alpha-O₅TiY₂ by r2SCAN+rVV10 => lowest optical vibration 87 cm⁻¹, highest vibration at Γ, with the longitudinal shift 888 cm⁻¹